Calculated properties

With r²SCAN, we obtain for UO3 (space group Pm-3m) an energy above hull of 19 meV/atom, a cohesive energy of 6.72 eV/atom, a density of 6.69 g/cm³ and a formation energy with spin-orbit coupling of -3.282 eV/atom. Experimentally, it has a density of 6.67 g/cm³ (δ, X-ray) and a formation enthalpy of -1209 kJ/mol (δ, 298.15 K). Calculations on orthorhombic Pt$_3$La$_2$Ge (001) (space group Pmm2) (outermost layer Pt, subsurface Ge) with r²SCAN yield a work function of 4.59 eV. With GGA-PBEsol, we obtain for tetragonal Ga$_2$HfMg (space group P4/mmm) a formation energy of -0.37 eV per atom. Calculations on monoclinic WIrSe$_4$ (space group Cm) with r2SCAN+rVV10 yield a calculated least direct gap of 0.63 eV and a calculated band gap with spin-orbit coupling of 0.44 eV. Calculations on a (100) film of SrPd2Si2 (about 8 Å thick, with Cu for the outermost Pd) with TM yield a density of states within about 0.2 eV of the Fermi level of 0.587 states/eV per atom. With r2SCAN+rVV10 with HSE06 band edges, we obtain for Fm$\bar{3}$m TaC (100)/Amm2 BaTiO$_3$ (100) (remark: this method failed a lab check: a barrier's change between two metals on one substrate) an electron barrier of 0.14 eV and a hole barrier of 3.38 eV. Calculations on tetragonal CdK$_4$SF$_4$ (space group I4/mmm) with r²SCAN yield a density of 3.23 g/cm³, an energy above competing phases of 75 meV/atom and a cohesive energy of 3.52 eV/atom. Calculations on rhombohedral MoLaN$_3$ (space group R3c) with r²SCAN yield an elastic constant (C11) of 292 GPa, an elastic constant (C12) of 144 GPa, an elastic constant (C13) of 76.4 GPa, an elastic constant (C33) of 219 GPa, an elastic constant (C44) of 38.9 GPa and an elastic constant (C14) of 35.5 GPa. With r²SCAN, we obtain for triclinic MoLa$_3$O$_6$ (space group P$\bar{1}$) a magnetic moment of 0.30 μB per atom. Calculations on hexagonal Ti$_6$ZnN$_4$ (space group P6$_3$/mmc) with r²SCAN yield a density of 5.34 g/cm³, a cohesive energy of 5.95 eV/atom and a states at Fermi level of 0.676 per eV per atom. Calculations on tetragonal PdPtSi$_4$ (space group P4/mmm) (at 10 GPa) with r²SCAN yield a lattice constant a of 4.127 Å, a lattice constant c of 5.304 Å, a density of 7.607 g/cm³, a mean distance to the nearest neighbour of 2.447 Å, a shortest distance from Si to its first shell of neighbours of 2.444 Å and a longest distance from Si to its first shell of neighbours of 2.918 Å. With r2SCAN+rVV10, we obtain for the I4/mcm TiSb$_2$ (110)/P6$_3$mc AlN (11$\bar{2}$0) interface a shortest distance across of 1.98 Å and an interface dipole of 0.780 eV. Calculations on rhombohedral TlKO$_2$ (space group R$\bar{3}$m) with r2SCAN+rVV10 yield a density of 7.39 g/cm³, an energy above competing phases of -149 meV/atom and a cohesive energy of 3.49 eV/atom. Calculations on Ba2BiTaO6 (space group Pmm2) with GGA-PBEsol (remark: doubtful) yield an electron effective mass of 1.13 electron masses. Calculations on tetragonal ZnPt$_9$Co$_2$ (space group P4/mmm) with r²SCAN yield a log moment slope with log volume of 0.70 and a hydrostatic bulk modulus of 240 GPa. Calculations on cubic Cr$_8$N (space group Fm$\bar{3}$m) with MACE-MPA-0 (machine-learned potential) yield a lowest optical phonon at the zone centre (negative if imaginary) of 65.12 cm⁻¹. Calculations on Pb$_{\mathrm{Sc}}$ in rhombohedral Sc$_6$TeO$_{12}$ (space group R$\bar{3}$) (1 in 12) with HSE yield a lattice constant a of 9.304 Å, a lattice constant c of 8.805 Å, a mean distance from the doped site to its 6 nearest neighbours of 2.297 Å and a change in volume per atom of 2.458 %. With r²SCAN, we obtain for trigonal Ga$_3$In$_3$Y$_2$N$_8$ (space group P3m1) (remark: without LO-TO splitting) a highest zone-center phonon of 720 cm⁻¹. Calculations on Mn11Fe(PO4)12 (space group Pm) with r2SCAN+U yield a site moments (Fe) of 3.97 μB. Calculations on N$_{\mathrm{Te}}$ in tetragonal NaCsTe (space group P4/nmm) (in the growth that favours it most) with r2SCAN+rVV10 with HSE06 band edges yield a formation energy with Fermi level at valence band top (charge +2) of 1.20 eV, a formation energy with Fermi level at valence band top (charge +1) of 1.72 eV, a formation energy with Fermi level at valence band top (charge 0) of 2.74 eV and a formation energy with Fermi level at valence band top (charge -1) of 5.14 eV. With HSE06+SOC, we obtain for SrSi2-type BaSi$_2$ a undoped conductivity over relaxation time (300 K) of 0.0053 ×10¹⁸ per Ω m s, a undoped conductivity over relaxation time (600 K) of 0.48 ×10¹⁸ per Ω m s and a undoped conductivity over relaxation time (900 K) of 2.6 ×10¹⁸ per Ω m s. Calculations on MgZn2Se3 (space group Cmc21) (on the lattice of MgZn2S3) with r2SCAN+D3(BJ) yield a mean electronic relative permittivity of 5.532 and a long-wavelength refractive index (mean over directions) of 2.352. Calculations on orthorhombic SnHfS$_3$ (space group Pnma) with HSE06+D3 yield a magnetic moment of 0.00 μB per atom. With r²SCAN, we obtain for hexagonal Be$_2$Pt$_3$Ce (space group P6/mmm) a volume of 15.4 Å³ per atom. Calculations on monoclinic Zr$_8$C$_3$N$_4$ (space group C2/m) with r²SCAN yield a plasma energy in r2SCAN of 3.64 eV, a resistivity at 300 K of a square wire 8 nm wide in r2SCAN of 39.3 μΩ cm, a phonon-limited resistivity at 77 K by Ziman's formula in r2SCAN of 1.62 μΩ cm, a Drude lifetime of the electrons at 300 K in r2SCAN of 15.8 fs, a rise of the phonon-limited resistivity with temperature at 300 K of 0.468 % per K and a ratio of the highest to the lowest resistivity by direction in r2SCAN of 1.28. With r2SCAN+rVV10, we obtain for tetragonal Sn$_2$CdMgP$_4$ (space group I$\bar{4}$) (at 600 K) a lattice thermal conductivity of 6.2 W/(m K), an isotopically pure lattice thermal conductivity of 6.3 W/(m K), a lattice thermal conductivity in 100 nm grains of 2.9 W/(m K), a lattice thermal diffusivity of 3.8 mm²/s, an isochoric heat capacity of 1.61 MJ/(m³ K) and a heat capacity weighted anharmonic linewidth percent of frequency of 1.5. Calculations on CsScVF6 (space group Imma) with r2SCAN+U yield an other spins edge below the valence band top of 5.38 eV and an other spins edge above the conduction band bottom of 0.05 eV. With r2SCAN+rVV10, we obtain for Mg2NiP2 (space group I4/mmm) a density of 3.55 g/cm³, an energy above competing phases of 191 meV/atom, a cohesive energy of 3.65 eV/atom and a states at Fermi level of 0.42 per eV per atom. With r²SCAN, we obtain for Cu2GaF6 (space group Pnnm) a gap slope with pressure of -7.9 meV/GPa, a calculated gap slope with log volume of 0.31 eV, a calculated least direct gap slope with log volume of 0.49 eV, a log moment slope with log volume of 0.05 and a hydrostatic bulk modulus of 39.7 GPa. With HSE, we obtain for P on S's site in KCuS (space group Pnma) a transition level above valence band (0/-1) of 1.64 eV and a transition level below conduction band (0/-1) of 1.30 eV. With DFT-LDA, we obtain for orthorhombic CoV (space group Cmmm) a volume of 10.9 Å³ per atom. With r²SCAN, we obtain for rhombohedral SnMgLa$_2$O$_6$ (space group R$\bar{3}$) an energy above hull of 15 meV/atom, a cohesive energy of 6.05 eV/atom, a density of 6.66 g/cm³ and a formation energy with spin-orbit coupling of -3.059 eV/atom.